DFT (r2SCAN) gives monoclinic MoSb<sub>2</sub>Se in P2<sub>1</sub>/c a Mo 4d partial density of states at the Fermi level per eV per Mo atom of 0.41, a Sb 5s partial density of states at the Fermi level per eV per Sb atom of 0.019, a Sb 5p partial density of states at the Fermi level per eV per Sb atom of 0.16 and a Se 4p partial density of states at the Fermi level per eV per Se atom of 0.061.
DFT (r2SCAN) predicts that Y2Pd3GaSi4 in P-4m2 has an Y 4d partial density of states at the Fermi level per eV per Y atom of 0.43, a Pd 4d partial density of states at the Fermi level per eV per Pd atom of 0.15, a Ga 4s partial density of states at the Fermi level per eV per Ga atom of 0.033, a Ga 4p partial density of states at the Fermi level per eV per Ga atom of 0.13 and a Si 3p partial density of states at the Fermi level per eV per Si atom of 0.26.
DFT (r2SCAN) gives hexagonal AcAl<sub>2</sub> in P6/mmm an Ac 6d partial density of states at the Fermi level per eV per Ac atom of 0.96, an Ac 5f partial density of states at the Fermi level per eV per Ac atom of 0.071 and an Al 3p partial density of states at the Fermi level per eV per Al atom of 0.25.
DFT (r2SCAN) predicts that monoclinic BaRuGe<sub>2</sub> in P2<sub>1</sub>/m has a Ba 5d partial density of states at the Fermi level per eV per Ba atom of 0.39, a Ru 4d partial density of states at the Fermi level per eV per Ru atom of 0.76, a Ge 4s partial density of states at the Fermi level per eV per Ge atom of 0.033 and a Ge 4p partial density of states at the Fermi level per eV per Ge atom of 0.35.
r2SCAN+rVV10 gives La8SbAs3Te4 in R-3m a La 5d partial density of states at the Fermi level per eV per La atom of 0.63, a La 4f partial density of states at the Fermi level per eV per La atom of 0.098, a Sb 5s partial density of states at the Fermi level per eV per Sb atom of 0.002, a Sb 5p partial density of states at the Fermi level per eV per Sb atom of 0.077, an As 4s partial density of states at the Fermi level per eV per As atom of 0.002 and an As 4p partial density of states at the Fermi level per eV per As atom of 0.055.
DFT (r2SCAN) predicts that Sr2Ag3Al4Sn in P-4m2 has a Sr 4d partial density of states at the Fermi level per eV per Sr atom of 0.46, an Ag 4d partial density of states at the Fermi level per eV per Ag atom of 0.058, an Al 3p partial density of states at the Fermi level per eV per Al atom of 0.47, a Sn 5s partial density of states at the Fermi level per eV per Sn atom of 0.039 and a Sn 5p partial density of states at the Fermi level per eV per Sn atom of 0.21.
DFT (r2SCAN) gives rhombohedral AuInGa<sub>2</sub> in R3m an Au 5d partial density of states at the Fermi level per eV per Au atom of 0.083, an In 5s partial density of states at the Fermi level per eV per In atom of 0.12, an In 5p partial density of states at the Fermi level per eV per In atom of 0.22, a Ga 4s partial density of states at the Fermi level per eV per Ga atom of 0.094 and a Ga 4p partial density of states at the Fermi level per eV per Ga atom of 0.29.
r2SCAN+U predicts that triclinic LiPu<sub>4</sub>F<sub>10</sub> in P-1 has a Pu 6d partial density of states at the Fermi level per eV per Pu atom of 0.037, a Pu 5f partial density of states at the Fermi level per eV per Pu atom of 2.65 and a F 2p partial density of states at the Fermi level per eV per F atom of 0.022.
DFT (r2SCAN) predicts that monoclinic Zr<sub>4</sub>Ti<sub>2</sub>Sn<sub>3</sub>C<sub>3</sub> in C2/c has a Zr 4d partial density of states at the Fermi level per eV per Zr atom of 0.53, a Ti 3d partial density of states at the Fermi level per eV per Ti atom of 0.73, a Sn 5s partial density of states at the Fermi level per eV per Sn atom of 0.022, a Sn 5p partial density of states at the Fermi level per eV per Sn atom of 0.22 and a C 2p partial density of states at the Fermi level per eV per C atom of 0.054.
DFT (r2SCAN) predicts that orthorhombic Hf<sub>2</sub>IrPd in Cmcm has a Hf 5d partial density of states at the Fermi level per eV per Hf atom of 0.66, an Ir 5d partial density of states at the Fermi level per eV per Ir atom of 0.21 and a Pd 4d partial density of states at the Fermi level per eV per Pd atom of 0.30.
DFT (r2SCAN) predicts that Th2ScNi2 in P4/mbm has a Th 6d partial density of states at the Fermi level per eV per Th atom of 0.80, a Th 5f partial density of states at the Fermi level per eV per Th atom of 0.27, a Sc 3d partial density of states at the Fermi level per eV per Sc atom of 0.62 and a Ni 3d partial density of states at the Fermi level per eV per Ni atom of 0.24.
DFT (r2SCAN) gives orthorhombic Ca<sub>2</sub>Pt<sub>2</sub>Si in Fdd2 a Ca 3d partial density of states at the Fermi level per eV per Ca atom of 0.25, a Pt 5d partial density of states at the Fermi level per eV per Pt atom of 0.13 and a Si 3p partial density of states at the Fermi level per eV per Si atom of 0.35.